formula & space group & case & method & remark & result \\
\hline
ordered CdTe0.75Se0.25 & R3m, no. 160 & point defect V_Se & r²SCAN+rVV10 with HSE06 band edges & further charges may be stable & zero-phonon line (ZPL) for electron capture at q = +1 0.95 eV; average phonon energy for electron capture in charge state +1 11 meV; classical ΔE_b for nonradiative electron capture at charge +1 0.03 eV \\
KAuS5 & Ibam, no. 72 & point defect As_S, 16k site at (0.21, 0.18, 0.11) & r²SCAN with HSE06 band edges & - & zero-phonon line (ZPL) for hole capture at q = -1 1.64 eV; structural relaxation energy after a defect of charge -1 captures a hole 0.25 eV; mean phonon energy ħω for hole capture at q = -1 26 meV; lower-bound Huang-Rhys factor for capture of a hole by the defect with charge -1 9.5; classical NMP hole-capture barrier (initial charge state -1) 1.93 eV; vertical emission energy for radiative hole capture by the -1 state 1.39 eV \\
SrZnSn(PO4)2 & P-1 & F on O's site, site 2i at 0.17 0.49 0.39 & r²SCAN with HSE06 band edges & - & zero-phonon line (ZPL) for hole capture at q = 0 2.93 eV; structural relaxation energy after a defect of charge 0 captures a hole 1.39 eV; mean phonon energy ħω for hole capture at q = 0 44 meV; lower-bound Huang-Rhys factor for capture of a hole by the defect with charge 0 31.4; classical NMP hole-capture barrier (initial charge state 0) 0.43 eV; vertical emission energy for radiative hole capture by the 0 state 1.55 eV \\
Cu3TaTe4 & P-43m & Mg on Cu's site & r²SCAN+rVV10 with HSE06 band edges & further charges may be stable & zero-phonon line (ZPL) for hole capture at q = 0 1.21 eV; structural relaxation energy after a defect of charge 0 captures a hole 0.04 eV; vertical emission energy for radiative hole capture by the 0 state 1.17 eV; PL band width W(300 K) for hole capture by the 0 state 0.10 eV \\
NaAu(IO3)4 & P1, no. 1 & point defect V_Au & r²SCAN with HSE06 band edges & further charges may be stable & zero-phonon line (ZPL) for hole capture at q = -1 1.95 eV; structural relaxation energy after a defect of charge -1 captures a hole 1.16 eV; vertical emission energy for radiative hole capture by the -1 state 0.79 eV; PL band width W(300 K) for hole capture by the -1 state 0.59 eV \\
Cd3SeS2 & Fdd2, no. 43 & point defect Se_i & r²SCAN+rVV10 with HSE06 band edges & - & zero-phonon line (ZPL) for electron capture at q = +1 1.37 eV; d_FC (electron capture, initial charge state +1) 0.36 eV; average phonon energy for electron capture in charge state +1 25 meV; classical ΔE_b for nonradiative electron capture at charge +1 0.70 eV; PL band maximum ħω_max for radiative capture of a CBM electron in charge state +1 1.01 eV; photoluminescence linewidth at 300 K for recombination of a conduction-band electron with the defect in charge state +1 0.33 eV \\
PZT 50/50 (Pb2ZrTiO6) & R3m, no. 160 & point defect Ta_Pb, Wyckoff site 3a, x = 0, y = 0, z = 0 & r²SCAN with HSE06 band edges & further charges may be stable & zero-phonon line (ZPL) for hole capture at q = +2 3.18 eV; structural relaxation energy after a defect of charge +2 captures a hole 0.88 eV; mean phonon energy ħω for hole capture at q = +2 67 meV; classical NMP hole-capture barrier (initial charge state +2) 1.51 eV; vertical emission energy for radiative hole capture by the +2 state 2.30 eV; PL band width W(300 K) for hole capture by the +2 state 0.62 eV \\
zincblende silicon carbide & - & point defect Rh_Si & hybrid DFT (HSE06) & further charges may be stable & zero-phonon line (ZPL) for hole capture at q = 0 1.70 eV; structural relaxation energy after a defect of charge 0 captures a hole 0.28 eV; mean phonon energy ħω for hole capture at q = 0 85 meV; lower-bound Huang-Rhys factor for capture of a hole by the defect with charge 0 3.3; classical NMP hole-capture barrier (initial charge state 0) 1.78 eV; vertical emission energy for radiative hole capture by the 0 state 1.42 eV \\
YCuOSe & P4/nmm, no. 129 & point defect H_i & r²SCAN with HSE06 band edges & - & zero-phonon line (ZPL) for electron capture at q = 0 1.25 eV; d_FC (electron capture, initial charge state 0) 0.38 eV; average phonon energy for electron capture in charge state 0 95 meV; classical ΔE_b for nonradiative electron capture at charge 0 0.50 eV; PL band maximum ħω_max for radiative capture of a CBM electron in charge state 0 0.87 eV; photoluminescence linewidth at 300 K for recombination of a conduction-band electron with the defect in charge state 0 0.46 eV \\
hafnium germanate (HfGeO4) & I4_1/a, no. 88 & point defect Sb_Ge & r²SCAN with HSE06 band edges & further charges may be stable & zero-phonon line (ZPL) for hole capture at q = -1 4.12 eV; structural relaxation energy after a defect of charge -1 captures a hole 1.09 eV; mean phonon energy ħω for hole capture at q = -1 77 meV; lower-bound Huang-Rhys factor for capture of a hole by the defect with charge -1 14.2; vertical emission energy for radiative hole capture by the -1 state 3.03 eV \\
barium hexafluoroarsenate (Ba(AsF6)2) & P1, no. 1 & point defect Ge_As, Wyckoff site 1a, x = 0.9, y = 0.67, z = 0.74 & r²SCAN+rVV10 with HSE06 band edges & further charges may be stable & zero-phonon line (ZPL) for electron capture at q = 0 5.48 eV; d_FC (electron capture, initial charge state 0) 2.73 eV; average phonon energy for electron capture in charge state 0 52 meV; lower bound on the Huang–Rhys factor S for electron capture in charge state 0 52.2; classical ΔE_b for nonradiative electron capture at charge 0 0.69 eV; PL band maximum ħω_max for radiative capture of a CBM electron in charge state 0 2.75 eV \\
Ca5Al2Sb6 & Pbam & Sn on Sb's site, site 4h at 0.02 0.4 0.5 & r²SCAN+rVV10 with HSE06 band edges & - & zero-phonon line (ZPL) for electron capture at q = 0 0.35 eV; d_FC (electron capture, initial charge state 0) 0.14 eV; average phonon energy for electron capture in charge state 0 24 meV; lower bound on the Huang–Rhys factor S for electron capture in charge state 0 5.6; classical ΔE_b for nonradiative electron capture at charge 0 0.08 eV; PL band maximum ħω_max for radiative capture of a CBM electron in charge state 0 0.21 eV \\
HfZrO4 & P21 & N on O's site, site 2a at 0.43 0.14 0.37 & hybrid DFT (HSE06) & further charges may be stable & zero-phonon line (ZPL) for electron capture at q = 0 3.56 eV; d_FC (electron capture, initial charge state 0) 1.33 eV; average phonon energy for electron capture in charge state 0 54 meV; lower bound on the Huang–Rhys factor S for electron capture in charge state 0 24.5; classical ΔE_b for nonradiative electron capture at charge 0 0.93 eV; PL band maximum ħω_max for radiative capture of a CBM electron in charge state 0 2.22 eV \\
cubic SrTiO3 & Pm-3m & Fe on Sr's site & DD-RSH-CAM & further charges may be stable; The perfect crystal gains by a distortion that a defect or a carrier set off in another calculation, so it is probably unstable at 0 K, and these numbers are for the undistorted form & zero-phonon line (ZPL) for hole capture at q = 0 2.64 eV; structural relaxation energy after a defect of charge 0 captures a hole 1.41 eV; mean phonon energy ħω for hole capture at q = 0 57 meV; classical NMP hole-capture barrier (initial charge state 0) 0.27 eV; vertical emission energy for radiative hole capture by the 0 state 1.23 eV; PL band width W(300 K) for hole capture by the 0 state 0.75 eV \\
Ba3Sb2O & Pbam & N on O's site & r²SCAN+rVV10 with HSE06 band edges & further charges may be stable & zero-phonon line (ZPL) for electron capture at q = 0 0.53 eV; d_FC (electron capture, initial charge state 0) 0.35 eV; average phonon energy for electron capture in charge state 0 25 meV; classical ΔE_b for nonradiative electron capture at charge 0 0.02 eV \\
Ca3Ga2P4 & C2/c & Cr on Ga's site & r²SCAN with HSE06 band edges & - & zero-phonon line (ZPL) for electron capture at q = 0 1.03 eV; d_FC (electron capture, initial charge state 0) 0.27 eV; average phonon energy for electron capture in charge state 0 32 meV; lower bound on the Huang–Rhys factor S for electron capture in charge state 0 8.6; classical ΔE_b for nonradiative electron capture at charge 0 0.53 eV; PL band maximum ħω_max for radiative capture of a CBM electron in charge state 0 0.76 eV \\
yttrium molybdate (Y2Mo3O12) & Pba2, no. 32 & point defect Ce_Y, direct coordinates 0.01 0.19 0, Wyckoff symbol 4c & r²SCAN with HSE06 band edges & - & zero-phonon line (ZPL) for hole capture at q = 0 2.70 eV; structural relaxation energy after a defect of charge 0 captures a hole 0.88 eV; mean phonon energy ħω for hole capture at q = 0 85 meV; lower-bound Huang-Rhys factor for capture of a hole by the defect with charge 0 10.4; classical NMP hole-capture barrier (initial charge state 0) 0.94 eV; vertical emission energy for radiative hole capture by the 0 state 1.82 eV \\
B4C & Cm & Cl on C's site, site 2a at 0.57 0 0.92 & DD-RSH-CAM & - & zero-phonon line (ZPL) for hole capture at q = 0 2.32 eV; structural relaxation energy after a defect of charge 0 captures a hole 0.29 eV; mean phonon energy ħω for hole capture at q = 0 76 meV; classical NMP hole-capture barrier (initial charge state 0) 3.61 eV; vertical emission energy for radiative hole capture by the 0 state 2.04 eV; PL band width W(300 K) for hole capture by the 0 state 0.37 eV \\
C16H12K2O6 & P2_1/c, no. 14 & point defect Cl_O, Wyckoff position 4e at (0.08, 0.66, 0.32) & r²SCAN+rVV10 with HSE06 band edges & - & zero-phonon line (ZPL) for hole capture at q = 0 2.67 eV; structural relaxation energy after a defect of charge 0 captures a hole 0.46 eV; mean phonon energy ħω for hole capture at q = 0 121 meV; vertical emission energy for radiative hole capture by the 0 state 2.21 eV; PL band width W(300 K) for hole capture by the 0 state 0.56 eV \\
α-PbO2-type tin dioxide & - & point defect O_i & r²SCAN with HSE06 band edges & - & zero-phonon line (ZPL) for electron capture at q = +1 1.71 eV; d_FC (electron capture, initial charge state +1) 1.22 eV; average phonon energy for electron capture in charge state +1 57 meV; lower bound on the Huang–Rhys factor S for electron capture in charge state +1 21.5; classical ΔE_b for nonradiative electron capture at charge +1 0.05 eV \\
Ga2SiS & I-42d & S vacancy & r²SCAN with HSE06 band edges & further charges may be stable & zero-phonon line (ZPL) for hole capture at q = -2 1.11 eV; structural relaxation energy after a defect of charge -2 captures a hole 0.22 eV; mean phonon energy ħω for hole capture at q = -2 16 meV; lower-bound Huang-Rhys factor for capture of a hole by the defect with charge -2 13.8; classical NMP hole-capture barrier (initial charge state -2) 0.88 eV; vertical emission energy for radiative hole capture by the -2 state 0.89 eV \\
Ca2LaNbO6 & Pc & La on Ca's site, site 2a at 0 0.19 0 & r²SCAN with HSE06 band edges & further charges may be stable & zero-phonon line (ZPL) for hole capture at q = 0 4.22 eV; structural relaxation energy after a defect of charge 0 captures a hole 0.94 eV; mean phonon energy ħω for hole capture at q = 0 71 meV; lower-bound Huang-Rhys factor for capture of a hole by the defect with charge 0 13.2; classical NMP hole-capture barrier (initial charge state 0) 2.87 eV; vertical emission energy for radiative hole capture by the 0 state 3.28 eV \\
strontium aluminate (SrAl2O4) & P2_1, no. 4 & point defect O_i & r²SCAN with HSE06 band edges & - & zero-phonon line (ZPL) for hole capture at q = -2 3.03 eV; structural relaxation energy after a defect of charge -2 captures a hole 1.42 eV; mean phonon energy ħω for hole capture at q = -2 44 meV; lower-bound Huang-Rhys factor for capture of a hole by the defect with charge -2 32.4; classical NMP hole-capture barrier (initial charge state -2) 0.46 eV; vertical emission energy for radiative hole capture by the -2 state 1.61 eV \\
AgCuGa2Se4 & I-4, no. 82 & point defect Ga_Cu & r²SCAN with HSE06 band edges & further charges may be stable & zero-phonon line (ZPL) for hole capture at q = 0 1.05 eV; structural relaxation energy after a defect of charge 0 captures a hole 0.56 eV; vertical emission energy for radiative hole capture by the 0 state 0.49 eV; PL band width W(300 K) for hole capture by the 0 state 0.40 eV \\